First-principles data

r2SCAN+rVV10 predicts that Cs2CoSe2 [Ibam] has a magnetic moment per atom of 0.00 μ_B/atom.
DFT-r2SCAN gives PuCoAl [Amm2, No. 38] a magnetic moment per atom of 0.00 μ_B/atom.
r2SCAN+U gives BaYPuO6 [P-31c, No. 163] a magnetic moment per atom of 0.11 μ_B/atom.
DFT-r2SCAN gives VRh2Pt [P4/mmm] a magnetic moment per atom of 0.00 μ_B/atom.